Compound	Space group	Functional	Unscreened intraband plasma energy [eV]	Minimum principal-axis bare plasma energy ħω_p,min [eV]	First (lowest) plasmon energy [eV]	Percentage of solar radiation absorbed by an opaque slab [%]	T<sub>vis</sub> of a 10 nm film [%]	Hyperbolic bandwidth [eV]
MoMnGaC	P-6m2	r2SCAN	2.84	2.27	20.29	45	28	0.00